Computed values

## tetragonal Mg<sub>2</sub>GaSbN<sub>4</sub> in I-4
r²SCAN results
total magnetic moment per atom: 0.00 μB/atom